DFT results

Compound	Symmetry	Functional	Result
BaZr2F10	C2/c	r2SCAN	volume of the unit cell (Z = 4) 799.2 Å³
ScAgCuAl	F-43m	SCAN	volume of the unit cell (16 atoms) 255.5 Å³
Ta2CN	P3m1	optPBE-vdW	unit cell volume 55.12 Å³; number of atoms in the cell 4
Mg2GaSi	P21/m	r2SCAN	conventional cell volume (8 atoms) 153.5 Å³
CrCo3S4	P-43m	PET-OMat-S (machine-learned potential)	cell volume V (8 atoms) 136.1 Å³; volume per atom 17.01 Å³
LiC	Immm	PBEsol	cell volume V (8 atoms) 91.16 Å³; volume per atom 11.39 Å³
BaSr2In	I4/mmm	r2SCAN	unit cell volume (16 atoms) 759.0 Å³; volume per atom 47.44 Å³
Ni4CuSn	C2/m	PBEsol	unit cell volume (Z = 2) 143.3 Å³; volume per atom 11.94 Å³
Ba3MgMo2O9	C2	r²SCAN+U	cell volume V (30 atoms) 404.4 Å³
Ga4GeSe7	Pc	r²SCAN+rVV10	volume of the unit cell 626.6 Å³; number of atoms in the cell 24; volume per atom 26.11 Å³
Ti6Fe5Al	Immm	r2SCAN	volume of the conventional unit cell 316.8 Å³; number of atoms in the cell 24
BaAu2Ga2	I4/mmm	LDA	unit cell volume 219.6 Å³; number of formula units Z 2